Ca2Zr7O16 (R-3) by r2SCAN meta-GGA -> (s11 + s12) at T = 0 K 3.11 1/TPa, elastic compliance constant s13 at T = 0 K -1.26 1/TPa, elastic compliance constant s33 at T = 0 K 4.37 1/TPa
tetragonal barium tungstate by r2SCAN meta-GGA -> (s11 + s12) at T = 0 K 9.22 1/TPa, elastic compliance constant s13 at T = 0 K -4.72 1/TPa, elastic compliance constant s33 at T = 0 K 16.7 1/TPa
defect chalcopyrite zinc aluminum selenide by r2SCAN meta-GGA -> (s11 + s12) at T = 0 K 16.3 1/TPa, elastic compliance constant s13 at T = 0 K -8.11 1/TPa, elastic compliance constant s33 at T = 0 K 22.5 1/TPa
ZrGeSb (P4/nmm) by r2SCAN meta-GGA -> (s11 + s12) at T = 0 K 4.59 1/TPa, elastic compliance constant s13 at T = 0 K -1.20 1/TPa, elastic compliance constant s33 at T = 0 K 5.35 1/TPa
tetragonal La2Pd2O5 (P42/m) by r2SCAN meta-GGA -> (s11 + s12) at T = 0 K 4.11 1/TPa, elastic compliance constant s13 at T = 0 K -1.39 1/TPa, elastic compliance constant s33 at T = 0 K 4.51 1/TPa
CuAu-I-type platinum manganese by r2SCAN meta-GGA -> (s11 + s12) at T = 0 K 4.46 1/TPa, elastic compliance constant s13 at T = 0 K -2.37 1/TPa, elastic compliance constant s33 at T = 0 K 6.23 1/TPa